formula & symmetry & case & functional & remark & result \\
\hline
ordered Hg₀.₂Zn₀.₈SiAs₂ & P1 & - & r2SCANh, of the electrons alone, at long wavelengths & - & n_max − n_min 0.018; refraction index 3.289 \\
GeTe₂ & I-42d & - & r2SCAN + SOC & The undoped crystal's own electrons and holes change the coefficient by 10 μV/K or more up to 10¹⁹ per cm³ at 600 K and up to 10²⁰ at 900 K, and the second set's often at heavier doping and lower temperature too. Those values, of which some even have their sign reversed, hang on the gap, and on giving electrons and holes the same relaxation time. r2SCAN usually makes a gap too narrow. HSE06 gives these bands a gap of 0.61 eV & Seebeck coefficient along a at zero doping and T = 300 K -103 μV/K; Seebeck coefficient along a at zero doping and T = 600 K -54 μV/K; Seebeck coefficient along a at zero doping and T = 900 K -35 μV/K; undoped c-axis Seebeck coefficient at room temperature 83 μV/K; undoped c-axis Seebeck coefficient at 600 K -11 μV/K; undoped c-axis Seebeck coefficient at 900 K -29 μV/K \\
h-MgO & P6₃/mmc & free holes & HSE06 + SOC & - & Seebeck coefficient S at T = 600 K and doping concentration 1e+18 cm⁻³ 616 μV/K; Seebeck coefficient S at T = 600 K and doping concentration 1e+19 cm⁻³ 419 μV/K; Seebeck coefficient S at T = 600 K and doping concentration 1e+20 cm⁻³ 230 μV/K; Seebeck coefficient S at T = 600 K and doping concentration 1e+21 cm⁻³ 109 μV/K \\
PdLaKO₃ & C2/m & - & r²SCAN & - & low-frequency dielectric constant 13.7 \\
CuZn2InSe4 & I-42m & - & PBEsol, with HSE06's band energies & - & n-type weighted mobility μ_n(m_d*/m_0)^(3/2) 72 cm² V⁻¹ s⁻¹; electron mobility μ_n parallel to c (tetragonal, trigonal or hexagonal symmetry) 1500 cm² V⁻¹ s⁻¹ \\
NdPd2Ge2 & I4/mmm & - & r²SCAN & - & real part of the dielectric constant at a wavelength of 633 nm -2.9; ε_2 at 633 nm 8.3 \\
ScSbSe₃ & P2₁/m & Sc monovacancy, under the most favorable growth conditions for the defect & r2SCAN+rVV10 with HSE06 band edges & further charges may be stable & ΔH_f (E_F = E_VBM + E_g/2) -0.76 eV \\
Li₆HoB₃O₉ & P2₁/c & substitutional Mg on the Li site, 4e site at (0.22, 0.21, 0.87), most favorable growth conditions for the defect & r2SCAN with HSE06 band edges & - & E_form at the VBM (q = +1) -3.43 eV; E_form at the VBM (q = -1) 8.07 eV \\
ZnNi₃B & P6₃/mmc & - & r²SCAN & - & spectral width of the hyperbolic regime 0.00 eV; mean imaginary dielectric constant ε₂ due to interband transitions at wavelengths of 800 to 2500 nm 44 \\
Al₄IrLa & Pmma & - & r²SCAN & - & La 5d PDOS at E_F (states/eV/La atom) 0.40; La 4f PDOS at E_F (states/eV/La atom) 0.049; Ir 5d PDOS at E_F (states/eV/Ir atom) 0.084; Al 3p PDOS at E_F (states/eV/Al atom) 0.078 \\
Na4NdPu3S8 & R-3m & - & r²SCAN & - & ΔH_f -1.98 eV atom⁻¹ \\
CdZnSnSe4 & I-4 & +2% biaxial strain in the (001) plane & r²SCAN & doubtful & low-frequency dielectric constant 10.5 \\